DFT results

ordered Ga₀.₇₅Al₀.₂₅P₀.₃₇₅As₀.₆₂₅ in Pm, No. 6, neutral vacant As site (site 2 of 5), 32 atoms per supercell, pure elements as reference
functional: DFT-PBEsol
defect formation energy: 3.40 eV

ordered W₀.₇₅Mo₀.₂₅S₁.₅Se₀.₅ in P6̄m2, No. 187, neutral vacant W site (next to 3 S and 3 Se), 36 atoms per supercell, pure elements as reference
functional: DFT-HSE06
remark: doubtful: it includes the strain energy of another functional's geometry
defect formation energy: 6.23 eV

Ca4PtZn3 in Pmm2, neutral Zn vacancy, Zn-rich
functional: DFT-r2SCAN
defect formation energy: 0.81 eV

Co₂PtNi in P4/mmm, No. 123, neutral vacant Pt site, 32 atoms per supercell, pure elements as reference
functional: DFT-PBEsol
defect formation energy: 2.56 eV

Be₂TiN₂ in P6₃/mmc, No. 194, neutral vacant N site, N-rich conditions
functional: DFT-r2SCAN
defect formation energy: 4.94 eV

Ta₄NbVN₆ in P6̄, No. 174, neutral antisite vanadium on the Ta sublattice (site 1 of 3), 36 atoms per supercell, pure elements as reference
functional: DFT-HSE06
remark: doubtful: it includes the strain energy of another functional's geometry
defect formation energy: 0.48 eV

YMnSi in Pnma, No. 62, neutral vacant Y site, 24 atoms per supercell, pure elements as reference
functional: DFT-HSE06
remark: doubtful: it includes the strain energy of another functional's geometry
defect formation energy: 3.07 eV

Sr3Al2SnO9 in P-3m1, neutral Sr vacancy (site 2 of 2), 45-atom cell, from the pure elements
functional: SevenNet-l3i5 (machine-learned potential)
defect formation energy: 8.40 eV

LaCo₄B in P6/mmm, No. 191, neutral vacant La site, Wyckoff position 1a at (0, 0, 0), La-rich limit
functional: DFT-r2SCAN
defect formation energy: 2.43 eV

Pd5Ag4 in I4/mmm, neutral Pd vacancy (next to 6 Ag and 6 Pd), 27-atom cell, Ag-rich
functional: DFT-r2SCAN
defect formation energy: 1.10 eV

LaCr6S8 in R-3, neutral B interstitial, 30-atom cell, from the pure elements
functional: DFT-r2SCAN
remark: doubtful: it includes the strain energy of another functional's geometry
defect formation energy: 2.99 eV

chalcopyrite silver indium diselenide in I4̄2d, No. 122, neutral vacant Ag site, Ag-rich conditions
functional: r2SCAN+rVV10
defect formation energy: 0.62 eV

AgIn₃As₂S₂ in P4̄m2, No. 115, neutral vacant S site, S-rich conditions
functional: HSE06+D3
defect formation energy: 2.27 eV

K2TaNbO6 in Cm, neutral K vacancy (site 1 of 2), 30-atom cell, from the pure elements
functional: DFT-r2SCAN
defect formation energy: 5.01 eV

MgNb₂S₄ in Pnnm, No. 58, neutral H interstitial, 28 atoms per supercell, pure elements as reference
functional: DFT-r2SCAN
defect formation energy: 1.13 eV

Y2FeIr4Ge3 in P-4m2, neutral Ge vacancy, site 1b at 0.5 0.5 0, Ge-rich
functional: DFT-r2SCAN
defect formation energy: 2.17 eV